DFT results

With r²SCAN, we obtain for PtAuGa (space group P63/mmc) a cell volume (Z = 2) of 94.75 Å³ and a volume per atom of 15.79 Å³.